DFT results

According to DFT-r2SCAN, orthorhombic CaAg2(011) (space group Imma) (outermost layer Ag, subsurface CaAg) has an average surface stress (f_xx + f_yy)/2 (positive in tension) of 0.5 N/m.

At the DFT-r2SCAN level, tetragonal SrRh2GeAs (space group I4mm) shows a Re ε_r at 633 nm wavelength of 2.5 and an ε_2 at 633 nm of 19.

According to DFT-r2SCAN, monoclinic Na2Cd3Si3O10 (space group C2/c) has a modulus of rigidity of 39 GPa and a Young's modulus E of 102 GPa.

According to DD-RSH-CAM, La on Hg's site in Mg2HgZnS4 (space group I-42m) (remark: further charges may be stable) has a trap level E_t − E_v (+/0) of 3.48 eV, a trap depth E_c − E_t (+/0) of 0.04 eV, a trap level E_t − E_v (0/-) of 3.50 eV and a trap depth E_c − E_t (0/-) of 0.02 eV.